First-principles data

At the r²SCAN+rVV10 level, Al₃As₂Cs₆GaSe₆ (space group No. 4) shows a unit cell volume (36 atoms) of 1227 Å³.
According to HSE, LaN₂Rh₂Sr (space group No. 115) has a unit cell volume of 108.5 Å³, a number of atoms in the cell of 6 and a volume per atom of 18.08 Å³.
According to PBE+D3, antifluorite Na2S (space group Fm-3m) has a unit cell volume of 268.9 Å³, a number of formula units Z of 4 and a volume per atom of 22.41 Å³.
At the SevenNet-l3i5 (machine-learned potential) level, CdTe₄Zn₃ (space group No. 38) shows a unit cell volume of 525.9 Å³ and a number of formula units Z of 2.
At the GGA-PBE level, CoCuSbTi (space group No. 141) shows a unit cell volume (32 atoms) of 506.2 Å³ and a volume per atom of 15.82 Å³.
According to GGA-PBEsol, CaLa₂PtSr (space group No. 123) has a unit cell volume of 188.0 Å³ and a number of atoms in the cell of 5.
According to PET-OMAD-S (machine-learned potential), Al₃As₃Ga₄N₄ (space group No. 160) has a unit cell volume (hexagonal axes) of 648.2 Å³ and a number of atoms in the cell of 42.
According to HSE, O₂VW (space group No. 166) has a unit cell volume (hexagonal axes, Z = 3) of 125.0 Å³.
According to MACE-MPA-0+D3(BJ) (machine-learned potential), O₄SSe₃Te₄ (space group No. 8) has a unit cell volume of 504.4 Å³ and a number of atoms in the cell of 24.
At the r²SCAN level, BaCd₁₁Hg₁₂O₂₄ (space group No. 12) shows a unit cell volume (96 atoms) of 1597 Å³ and a volume per atom of 16.64 Å³.
At the GGA-PBEsol level, Hf3CdC2 (space group P63/mmc) shows a unit cell volume of 186.2 Å³ and a number of formula units Z of 2.
According to CHGNet 0.3.0+D3(BJ) (machine-learned potential), SSeZn₂ (space group No. 115) has a unit cell volume of 83.89 Å³ and a number of formula units Z of 1.
According to SOGGA, CIn₂Sc₄ (space group No. 139) has a unit cell volume (14 atoms) of 290.3 Å³ and a volume per atom of 20.73 Å³.
At the LDA level, CdMgSe₂ (space group No. 160) shows a unit cell volume (hexagonal axes) of 320.0 Å³, a number of formula units Z of 3 and a volume per atom of 26.66 Å³.
According to r²SCAN+SOC, Al₂Au₂Y (space group No. 139) has a unit cell volume of 195.0 Å³ and a number of formula units Z of 2.
According to HSE, Br₂CsLi (space group No. 129) has a unit cell volume of 271.3 Å³ and a number of formula units Z of 2.
At the r²SCAN level, B₂GaN₂P (space group No. 156) shows a unit cell volume (6 atoms) of 58.65 Å³ and a volume per atom of 9.775 Å³.
At the GGA-PBEsol level, Al₃BN₆Sc₂ (space group No. 146) shows a unit cell volume (hexagonal axes) of 381.0 Å³ and a number of atoms in the cell of 36.
At the r²SCAN level, Ca₃P₅Rh₆ (space group No. 59) shows a unit cell volume (28 atoms) of 456.7 Å³.
At the LAK level, barium zinc oxysulfide (space group No. 63) shows a unit cell volume of 325.1 Å³ and a number of formula units Z of 4.
At the GGA-PBEsol level, Ag₂AsO₈PSr₂ (space group No. 38) shows a unit cell volume (Z = 2) of 403.5 Å³.
At the r²SCAN level, Br₂InK (space group No. 164) shows a unit cell volume (Z = 1) of 145.8 Å³ and a volume per atom of 36.46 Å³.
At the HSE level, CdIn₆Y₃Zn₂ (space group No. 12) shows a unit cell volume (Z = 2) of 554.5 Å³.
According to SevenNet-0 (machine-learned potential), Co₂Fe₉Pt (space group No. 123) (remark: doubtful: it relaxed to a cell whose proportions differ from the given one's by over 8%) has a unit cell volume of 145.2 Å³ and a number of atoms in the cell of 12.